DFT-LDA gives cubic TaCo in Pm-3m, No. 221 (remark: not the ground state; doubtful) a volume of the conventional unit cell of 26.89 Å³, a number of atoms in the cell of 2 and a volume per atom of 13.44 Å³.

DFT (r2SCAN) predicts that rhombohedral RePt3 in R-3m, No. 166 has a volume of the conventional unit cell (hexagonal axes, 12 atoms) of 180.7 Å³ and a volume per atom of 15.06 Å³.

r²SCAN+rVV10 gives β-CsBiS2 in P21/c a volume of the unit cell (Z = 4) of 532.2 Å³ and a volume per atom of 33.26 Å³.

r²SCAN+rVV10 gives Nd5InTe4 in I4/m a cell volume of 642.8 Å³, a number of formula units Z of 2 and a volume per atom of 32.14 Å³.

DFT (PBEsol) gives cubic Cr2Pt in Fd-3m, No. 227 a unit cell volume of 296.7 Å³ and a number of formula units Z of 8.

DFT (r2SCAN) gives trigonal CuS in P3m1, No. 156 a unit-cell volume (Z = 8) of 276.3 Å³.

HISS predicts that trigonal SnGe4Si7 in P3m1, No. 156 has a unit cell volume of 260.8 Å³ and a number of formula units Z of 1.

PET-OMat-S (machine-learned potential) predicts that rhombohedral CuCo2Ni in R-3m, No. 166 has a cell volume (hexagonal axes) of 132.7 Å³ and a number of formula units Z of 3.

DFT (r2SCAN) gives Zr2PdZn2 in P4/mbm a conventional cell volume (Z = 2) of 176.9 Å³.

r²SCAN+U predicts that monoclinic Sr4Bi4Mn2Nb4O23 in C2/m, No. 12 has a cell volume V (74 atoms) of 990.9 Å³ and a volume per atom of 13.39 Å³.

r²SCAN+rVV10 gives rock-salt SnSe in Fm-3m a unit cell volume (Z = 4) of 214.2 Å³.

DFT (r2SCAN) gives AgPHSF in P21/c a cell volume (Z = 8) of 693.2 Å³.

DFT-LDA gives rhombohedral Y3Se2SF3 in R32, No. 155 a volume of the conventional unit cell (hexagonal axes) of 451.8 Å³, a number of atoms in the cell of 27 and a volume per atom of 16.73 Å³.

optB88-vdW predicts that ScMoV4 in F-43m has a unit cell volume of 363.4 Å³, a number of formula units Z of 4 and a volume per atom of 15.14 Å³.

DFT (PBEsol) predicts that Ag2CuSnTe4 in Ama2 has a unit cell volume (32 atoms) of 956.7 Å³.

TM predicts that rhombohedral Mg3ZnSe2Te2 in R3m, No. 160 has a conventional cell volume (hexagonal axes) of 674.6 Å³ and a number of formula units Z of 3.

MACE-MPA-0 (machine-learned potential) predicts that Mn2Zr2CGe2 in I4/mmm has a volume of the unit cell (14 atoms) of 205.2 Å³ and a volume per atom of 14.66 Å³.

DFT-LDA gives cubic WIr3 in Pm-3m, No. 221 a volume of the conventional unit cell (4 atoms) of 56.43 Å³.

r²SCAN-L predicts that monoclinic Bi2CdS4 in C2/m, No. 12 has a cell volume V of 705.6 Å³ and a number of formula units Z of 4.

PET-MAD-S 1.6+D3(BJ) (machine-learned potential) predicts that C2Cl4N3P in Cmcm has a cell volume V (40 atoms) of 772.4 Å³ and a volume per atom of 19.31 Å³.

DFT (r2SCAN) gives rhombohedral Rb4Hg3F12 in R-3m, No. 166 a cell volume V (hexagonal axes) of 1003 Å³ and a number of atoms in the cell of 57.

DFT (PBE) gives tetragonal RbMg2AsS in I-4m2, No. 119 a cell volume V of 310.7 Å³, a number of formula units Z of 2 and a volume per atom of 31.07 Å³.

PET-MAD-S 1.6 (machine-learned potential) gives orthorhombic Nb2F in Fmmm, No. 69 a cell volume of 191.1 Å³, a number of atoms in the cell of 12 and a volume per atom of 15.93 Å³.

HSEsol gives monoclinic Zn3PI2Br in Pm, No. 6 a unit cell volume of 195.0 Å³ and a number of formula units Z of 1.